formula & space group & method & result \\
\hline
Rb₂KCeF₆ & P2₁/c, No. 14 & r2SCAN+U & μ_0M_s 0.056 T \\
C₁₄H₁₂Ag₂F₆N₄S₄ & P1̄, No. 2 & r2SCAN+rVV10 & average electron effective mass 2.22 mₑ \\